Simulation summary

When Na₄HF₃ in Pm3̄m, cubic is calculated with PET-MAD-S 1.6 (machine-learned potential), the cell volume (Z = 1) is 98.62 Å³.
When YScN2 in P4/mmm is calculated with DFT (PBEsol), the cell volume is 51.37 Å³ and the number of formula units Z is 1.